* orthorhombic CrUO₄ (chromium uranate) in No. 60: r2SCAN+U field gradient Vzz (Cr) -0.76 ×10²¹ V/m², field gradient's asymmetry (Cr) 0.27, quadrupole coupling size (Cr) 2.74 MHz, highest NQR line (Cr) 1.39 MHz
* MgV4O8 in C2: r2SCAN+U shear modulus 60.1 GPa, Young's modulus 157 GPa, Poisson ratio 0.30, density 4.06 g/cm³, hydrostatic bulk modulus 131 GPa, universal anisotropy index 0.48
* Lu2InSe in R-3m: MS-PBEl volume 25 Å³ per atom
* rhombohedral NbSeCl in No. 160: r2SCAN+rVV10 shifted to the HSE06 gap refractive index at 589 nm (across c) 4.52, refractive index at 589 nm (along c) 2.97
* monoclinic Pd₄CuBi in No. 12: DFT (r2SCAN) interband ε2 (0.5 eV) 53, interband ε2 (0.75 eV) 50, interband ε2 (1 eV) 40, interband ε2 (1.25 eV) 32, interband ε2 (1.5 eV) 26, interband ε2 (2 eV) 17
* Ta2WS6 in C2/m: r2SCAN+rVV10 (remark: metallic, and in good metals electrons carry most of the heat) bulk over shear modulus 1.85, longitudinal sound speed 3.39 km/s, transverse sound speed 1.90 km/s, mean sound speed 2.12 km/s, Debye temperature 234 K, minimum lattice thermal conductivity 0.55 W/(m K)
* AgRhSe2 in P63/mmc: DFT (r2SCAN) nearest neighbours (Ag–Se) 2.49 Å, nearest neighbours (Rh–Se) 2.49 Å
* rock-salt cesium fluoride: r2SCAN+rVV10 formation energy -2.9 eV per atom; vs experiment: formation enthalpy -530.8 kJ/mol (B1, 298 K)
* Rh in Fm-3m: PET-MAD, Reuss's bound at 300 K, on a structure that the potential relaxed and DFT didn't bulk modulus 231 GPa; vs experiment: bulk modulus 270.4 GPa (measurement temperature between 1 and 300 K)
* film of Sc₂C(0001) [P3̄m1] on LiF(100) [Fm3̄m]: r2SCAN+rVV10 shortest distance across 2.38 Å, interface dipole 3.14 eV
* trigonal ZrSnPtS₆ in No. 156, Zr-site Ta, 1-in-4 replacement: B3LYP (remark: doubtful) net spin moment of the cell 0.500 μB, largest spin moment on one atom 0.158 μB
* monoclinic YAg(SO₄)₂ in No. 11: r2SCAN shifted to the HSE06 gap refractive index at long wavelengths 1.67, electronic permittivity 2.80, refractive index at 589 nm 1.69, birefringence at long wavelengths 0.045, birefringence at 589 nm 0.046, Abbe number 69
* tetragonal ordered Sn₀.₅Si₀.₅As in No. 122: AM05 formation energy 0.1 eV per atom
* orthorhombic ScCmO₃ in No. 62: hybrid DFT (HSE06) calculated band gap 5.7 eV
* orthorhombic CuSb in No. 63: DFT (r2SCAN) interband ε2 (0.5 eV) 80, interband ε2 (0.75 eV) 34, interband ε2 (1 eV) 15, interband ε2 (1.25 eV) 14, interband ε2 (1.5 eV) 13, interband ε2 (2 eV) 10
* cubic Zr₆PtIn in No. 200, neutral In vacancy, supercell size: 32 atoms: DFT (r2SCAN) density of states within about 0.4 eV of the Fermi level 1.050 states/eV per atom
* rhombohedral Sn₃W(PO₄)₆ in No. 146: hybrid DFT (HSE06) calculated band gap 4.2 eV
* thortveitite-type zinc pyrophosphate, Li interstitial defect, in the growth environment that most promotes this defect: r2SCAN with HSE06 band edges (remark: further charges may be stable) formation energy with Fermi level at valence band top (charge +1) -2.06 eV
* La3Zn2Ga in Cmmm: DFT (r2SCAN) resistivity times mean free path along worst axis 21.8 ×10⁻¹⁶ Ω m²
* GaP (gallium phosphide), Ta diffusing interstitially, zinc-blende, charge state 0, unpaired electrons: 1: hybrid DFT (HSE06) (remark: The search reached its limit of time before it had tried every likely hop, so a lower path is likelier than usual; If the spin changes on the way, to 3 unpaired electrons, the barrier in r2SCAN could be as low as 1.66 eV; If the spin changes on the way, to 3 unpaired electrons, the barrier in HSE06 could be as low as 1.70 eV; In earlier runs, with structures that HSE06 relaxed itself, its barrier was 1.95 eV, so r2SCAN's may not suit this or the later methods) migration barrier (in all three dimensions) 2.08 eV
* CaHAt in P4/nmm: r2SCAN+rVV10 electron mass (in the ab plane) 0.55 m_e, electron mass (along c) 0.42 m_e
* monoclinic zirconia in No. 14, Zr-site Ca paired with Zr-site La: hybrid DFT (HSE06) (remark: the host may rearrange around Ca_Zr–La_Zr(-1)) transition level above valence band (-1/-3) 1.73 eV, transition level below conduction band (-1/-3) 3.48 eV
* tetragonal YCu₂Au₄ in No. 139: DFT (r2SCAN) interband ε2 (3 eV) 8.3, interband ε2 (5 eV) 6.6
* LuO2 in C2/m: B3LYP calculated smallest direct gap 6.224 eV